- beta-Ga2Se3, (010) surface plane, terminated by a half layer of Ga2Se2, with GaSe beneath: r²SCAN direction-averaged surface stress (tensile positive) 0.0 N/m
- orthorhombic Mn1 Te2 (Pnnm, #58), (100) surface plane, Te-terminated, with Mn beneath: r²SCAN direction-averaged surface stress (tensile positive) 1.0 N/m
- tetragonal Co1 La1 Mn1 Si2 (I-4m2, #119), (001) surface plane, terminated by a half layer of La, with Si beneath: r²SCAN direction-averaged surface stress (tensile positive) 0.8 N/m
- tetragonal Ca2 N2 Zn1 (I4/mmm, #139), (110) surface plane, Ca2 N2 Zn1-terminated, with Ca2 N2 Zn1 beneath: r²SCAN direction-averaged surface stress (tensile positive) 1.4 N/m
- CsCl-type SrS, (111) surface plane, terminated by a half layer of S, with Sr beneath: r²SCAN direction-averaged surface stress (tensile positive) 0.5 N/m
- tetragonal Ag1 Mg3 Sr4 (P4/mmm, #123), (001) surface plane, terminated by a half layer of Ag, with Sr beneath: r²SCAN direction-averaged surface stress (tensile positive) -1.2 N/m
- rock-salt YP (Fm-3m, #225), (111) surface plane, terminated by a half layer of Y, with P beneath: r²SCAN direction-averaged surface stress (tensile positive) -1.1 N/m
- antiperovskite Mn3IrN, (110) surface plane, terminated by a half layer of Mn, with MnIrN beneath: r²SCAN direction-averaged surface stress (tensile positive) 1.0 N/m
- RbY(SeO3)Cl2 (P-1), (001) surface, ending in Rb over Cl, Cl, Se, O and O: r²SCAN direction-averaged surface stress (tensile positive) 0.0 N/m
- Nb2NiP (P21/m), (10-1) surface, ending in P over Nb: r²SCAN direction-averaged surface stress (tensile positive) 1.4 N/m
- monoclinic Cl2 Nd2 O7 Ta2 (C2/m, #12), (100) surface plane, terminated by Cl (out of OCl), with Nd, O (out of OCl) and O beneath: r²SCAN (remark: 4f levels left out) direction-averaged surface stress (tensile positive) 1.0 N/m
- orthorhombic Co1 La1 O3 (Pnma, #62), (100) surface plane, O-terminated, with LaCoO beneath: r²SCAN direction-averaged surface stress (tensile positive) 0.7 N/m
- tetragonal ordered SrSe0.5S0.5 (P4/mmm, #123), (100) surface plane, terminated by a half layer of SrSe, with SrS beneath: r²SCAN+rVV10 direction-averaged surface stress (tensile positive) 0.4 N/m
- tetragonal Ir4 La5 Sn10 (P4/mbm, #127), (110) surface plane, terminated by a half layer of La, with 2 Sn beneath: r²SCAN direction-averaged surface stress (tensile positive) 1.1 N/m
- tetragonal Fe1 Rh2 Sb1 (I4/mmm, #139), (101) surface plane, terminated by a half layer of Sb, with Rh beneath: r²SCAN direction-averaged surface stress (tensile positive) 3.4 N/m
- cubic Ba1 Bi1 O3 (Pm-3m, #221), (100) surface plane, terminated by a half layer of BiO2, with BaO beneath: r²SCAN direction-averaged surface stress (tensile positive) 1.6 N/m
- LaAg3Al2 (P6/mmm), (0001) surface, ending in half a plane of Ag over LaAl2: r²SCAN direction-averaged surface stress (tensile positive) -0.1 N/m
- rhombohedral Ba3 Mn1 S6 Y1 (R-3c, #167), (11-20) surface plane, terminated by 2 Ba, with 2 S beneath: r²SCAN+rVV10 direction-averaged surface stress (tensile positive) 0.2 N/m
- monoclinic B1 Cu1 S2 (P21, #4), (100) surface plane, S-terminated, with Cu beneath: r²SCAN direction-averaged surface stress (tensile positive) 0.2 N/m
- hexagonal Sb3 Zn1 Zr5 (P63/mcm, #193), (10-11) surface plane, terminated by a half layer of Zn, with Zr beneath: r²SCAN direction-averaged surface stress (tensile positive) 1.7 N/m
- tetragonal Ba1 Fe2 P2 (I4/mmm, #139), (103) surface plane, Fe-terminated, with P beneath: r²SCAN direction-averaged surface stress (tensile positive) 0.2 N/m
- orthorhombic Au3 Ca3 In1 (Pnma, #62), (001) surface plane, terminated by a half layer of Ca, with Au beneath: r²SCAN direction-averaged surface stress (tensile positive) 0.4 N/m
- half-Heusler MgPdSb, (100) surface plane, terminated by a half layer of Pd, with MgSb beneath: r²SCAN direction-averaged surface stress (tensile positive) 0.5 N/m
- CuAuSn (I4/mmm), (101) surface, ending in half a plane of Cu over Sn: r²SCAN direction-averaged surface stress (tensile positive) 0.5 N/m
- tetragonal Ga5 Mg2 (I4/mmm, #139), (100) surface plane, MgGa-terminated, with 3 Ga beneath: r²SCAN direction-averaged surface stress (tensile positive) 0.5 N/m
- tetragonal Ge3 Ta5 (I4/mcm, #140), (101) surface plane, Ta-terminated, with Ge beneath: r²SCAN direction-averaged surface stress (tensile positive) 1.2 N/m